r2SCAN+rVV10 with the gap of HSE06, with independent particles gives MgInGaTe4 [I-4] a maximum principal index of refraction at λ = 1550 nm of 2.85.